{"formula": "FeRhC", "sg": "Pnma, No. 62", "xc": "DFT-PBE", "cell volume V [Å³]": 121.3, "number of formula units Z": 4}
{"formula": "Cr2SnGe3", "sg": "Amm2, No. 38", "xc": "DFT-HSE06", "cell volume [Å³]": 176.0, "number of atoms in the cell": 12}
{"formula": "B2 CoAl", "sg": "Pm-3m, No. 221", "xc": "BLYP", "volume of the conventional unit cell [Å³]": 23.87, "number of formula units Z": 1, "volume per atom [Å³]": 11.94}
{"formula": "RbCuAsSe3", "sg": "P21/m", "xc": "r²SCAN+rVV10", "unit-cell volume [Å³]": 310.8, "number of formula units Z": 2}
{"formula": "MoCr8", "sg": "I4/mmm, No. 139", "xc": "DFT-r2SCAN", "unit-cell volume [Å³]": 213.3, "number of formula units Z": 2}
{"formula": "Sc3PdNi2", "sg": "P4/mmm, No. 123", "xc": "r²SCAN+rVV10", "unit-cell volume (6 atoms) [Å³]": 96.99}
{"formula": "Mg2GaIn3O8", "sg": "R-3m, No. 166", "xc": "DFT-PBEsol", "conventional cell volume (hexagonal axes, 42 atoms) [Å³]": 513.8, "volume per atom [Å³]": 12.23}
{"formula": "MgCd2Zn2Se5", "sg": "I-4m2", "xc": "DFT-HSE06", "unit cell volume [Å³]": 521.1, "number of atoms in the cell": 20}
{"formula": "Cu3Al2InSe6", "sg": "C2", "xc": "r²SCAN+D3(BJ)", "unit cell volume [Å³]": 524.7, "number of atoms in the cell": 24}
{"formula": "zinc-blende SiC", "xc": "SCAN", "unit cell volume [Å³]": 82.81, "number of formula units Z": 4}
{"formula": "HfSnN2", "sg": "R3m, No. 160", "xc": "DFT-HSE06", "volume of the conventional unit cell (hexagonal axes) [Å³]": 194.6, "number of atoms in the cell": 12}
{"formula": "RbHg2F6", "sg": "P4/m, No. 83", "xc": "DFT-r2SCAN", "cell volume V [Å³]": 173.5, "number of atoms in the cell": 9}
{"formula": "In2AlP3", "sg": "I-4m2, No. 119", "xc": "DFT-PBEsol", "unit cell volume [Å³]": 283.1, "number of atoms in the cell": 12, "volume per atom [Å³]": 23.60}
{"formula": "La3Mg", "sg": "P63/mmc", "xc": "DFT-r2SCAN", "conventional cell volume (8 atoms) [Å³]": 271.4, "volume per atom [Å³]": 33.92}
{"formula": "SrSn2Se4", "sg": "Ama2, No. 40", "xc": "r²SCAN+rVV10", "unit-cell volume [Å³]": 821.5, "number of atoms in the cell": 28}
{"formula": "Co2AsPO8", "sg": "P-1, No. 2", "xc": "DFT (LDA)", "unit cell volume (12 atoms) [Å³]": 115.0}
{"formula": "ZnCd3Se2S2", "sg": "Pm, No. 6", "xc": "Stillinger-Weber (force field)", "unit cell volume (8 atoms) [Å³]": 199.1}
{"formula": "Tl4Ge2Te5", "sg": "P-1, No. 2", "xc": "r²SCAN+rVV10", "cell volume V [Å³]": 763.8, "number of formula units Z": 2}
{"formula": "AgPSe", "sg": "Pnma, No. 62", "xc": "r²SCAN+rVV10", "conventional cell volume (12 atoms) [Å³]": 268.2}
{"formula": "KNa2Cu3P2", "sg": "R-3m", "xc": "DFT-r2SCAN", "cell volume V (hexagonal axes, Z = 3) [Å³]": 466.6, "volume per atom [Å³]": 19.44}
{"formula": "FeCl2", "sg": "I-42d, No. 122", "xc": "r²SCAN+U", "volume of the conventional unit cell [Å³]": 323.9, "number of formula units Z": 4}
{"formula": "IrBiSe", "sg": "P213", "xc": "DFT-HSE06", "cell volume [Å³]": 250.9, "number of formula units Z": 4}
{"formula": "Sn2GeAl5", "sg": "P3m1, No. 156", "xc": "DFT-r2SCAN", "volume of the unit cell (Z = 1) [Å³]": 180.5}
{"formula": "SrRh2B2N", "sg": "I4/mmm, No. 139", "xc": "optPBE-vdW", "unit cell volume (12 atoms) [Å³]": 154.5, "volume per atom [Å³]": 12.87}